First-principles data

Task: estimate the LDA result for the cadmium chromium selenide CdCrSe<sub>2</sub> [R3m].
Answer: volume of the conventional unit cell (hexagonal axes) 300.6 Å³ and number of formula units Z 3

Task: estimate the LAK result for HfZr2TiSi4 [Pmm2].
Answer: volume of the unit cell 141.1 Å³ and number of formula units Z 1

Q: What does rSCAN give for breithauptite (NiSb)?
A: The conventional cell volume (4 atoms) is 68.32 Å³.

Task: estimate the PET-OMat-S (machine-learned potential) result for YRu4Al8 [I4/mmm].
Answer: unit cell volume (26 atoms) 415.5 Å³ and volume per atom 15.98 Å³

Task: estimate the AM05 result for Ag2CuAl [I-4m2].
Answer: cell volume V 118.0 Å³ and number of atoms in the cell 8

Task: estimate the r2SCAN result for ordered Al<sub>2</sub>In<sub>0.5</sub>Ga<sub>0.5</sub>NAs<sub>2</sub> [Cm].
Answer: unit cell volume (24 atoms) 458.7 Å³

Task: estimate the MS0 result for intermetallic Pt<sub>3</sub>Ni<sub>2</sub>Ag [P4/mmm] (remark: doubtful).
Answer: conventional cell volume (Z = 1) 82.67 Å³

Task: estimate the PBEsol result for intermetallic RuFe<sub>2</sub>Pd [P4/mmm] (remark: not the ground state).
Answer: conventional cell volume (Z = 1) 52.00 Å³

Q: What does optB88-vdW give for Ba3ThSe7 [Imm2]?
A: The cell volume is 700.3 Å³ and the number of formula units Z is 2.

Task: estimate the PBE result for fcc Ti.
Answer: cell volume V 69.36 Å³ and number of atoms in the cell 4

Task: estimate the r2SCAN result for the barium lanthanum thorium phosphide Ba<sub>5</sub>LaTh<sub>25</sub>P<sub>32</sub> [P2/m].
Answer: volume of the unit cell 1727 Å³ and number of formula units Z 1

Task: estimate the r2SCAN+rVV10 result for tetragonal CsPbBr<sub>3</sub>.
Answer: volume of the conventional unit cell 395.0 Å³ and number of formula units Z 2

Task: estimate the r2SCANh result for HgCdSBr [Cmmm].
Answer: cell volume V 887.0 Å³ and number of atoms in the cell 32

Q: What does SevenNet-l3i5 (machine-learned potential) give for the chromium boride Cr<sub>3</sub>B<sub>4</sub> [Immm]?
A: The unit cell volume (14 atoms) is 111.9 Å³.

Q: What does PBEsol give for Pd6CuNiZn4 [I4/mmm]?
A: The volume of the unit cell (Z = 2) is 320.5 Å³.

Q: What does r2SCAN+rVV10 give for rutile-type SiO<sub>2</sub>?
A: The cell volume (6 atoms) is 46.53 Å³ and the volume per atom is 7.755 Å³.

Task: estimate the r2SCAN result for the europium molybdenum oxide EuMoO<sub>4</sub> [I4<sub>1</sub>/a].
Answer: conventional cell volume 332.9 Å³ and number of atoms in the cell 24

Task: estimate the optPBE-vdW result for intermetallic HfPdNi [I4mm].
Answer: volume of the unit cell (Z = 2) 95.11 Å³ and volume per atom 15.85 Å³

Task: estimate the r2SCAN+rVV10 result for Pd<sub>3</sub>BiSbTe<sub>2</sub> [P3m1].
Answer: cell volume V 160.0 Å³ and number of formula units Z 1

Task: estimate the r2SCAN+rVV10 result for C8H8N2O4 [P-1].
Answer: conventional cell volume (Z = 2) 397.3 Å³

Task: estimate the r2SCAN result for Zr6C5N [C2/m].
Answer: unit cell volume 309.8 Å³ and number of atoms in the cell 24

Task: estimate the PET-OMat-S (machine-learned potential) result for SrMgAsCl [R3m].
Answer: volume of the conventional unit cell (hexagonal axes, 12 atoms) 346.5 Å³ and volume per atom 28.88 Å³

Task: estimate the r2SCAN result for the lanthanum tin oxide La<sub>5</sub>Sn<sub>2</sub>O<sub>12</sub> [C2/m].
Answer: unit cell volume (Z = 2) 603.4 Å³

Q: What does PBEsol give for the palladium nickel iridium silicide Pd<sub>2</sub>NiIr<sub>5</sub>Si<sub>8</sub> [Cm]?
A: The unit cell volume (32 atoms) is 446.4 Å³.

Q: What does PBE0 give for CaZnSiGeN4 [I-4]?
A: The unit-cell volume (16 atoms) is 190.1 Å³ and the volume per atom is 11.88 Å³.

Task: estimate the r2SCAN result for the titanium cobalt hydride Ti<sub>2</sub>CoH<sub>2</sub> [I4/mmm].
Answer: unit cell volume (10 atoms) 96.12 Å³ and volume per atom 9.612 Å³

Q: What does r2SCAN give for La12Ru3In2 [I4/mmm]?
A: The cell volume V (Z = 2) is 1080 Å³.

Q: What does PET-MAD-S 1.6 (machine-learned potential) give for the palladium silver antimonide Pd<sub>2</sub>AgSb [Fm-3m]?
A: The cell volume V (Z = 4) is 276.3 Å³ and the volume per atom is 17.27 Å³.

Q: What does r2SCAN give for intermetallic Cu<sub>3</sub>In [Pmmn]?
A: The unit cell volume is 110.8 Å³ and the number of formula units Z is 2.

Q: What does PET-OMat-S (machine-learned potential) give for the titanium cobalt silicide TiCoSi [Pnma]?
A: The unit-cell volume is 156.5 Å³, the number of atoms in the cell is 12 and the volume per atom is 13.04 Å³.

Task: estimate the r2SCAN result for the sodium copper tantalum selenide Na<sub>2</sub>CuTaSe<sub>4</sub> [Fddd].
Answer: unit-cell volume (Z = 8) 1710 Å³

Task: estimate the r2SCAN+U+rVV10 result for TiSO<sub>4</sub> [Fmm2].
Answer: volume of the conventional unit cell 4602 Å³ and number of atoms in the cell 288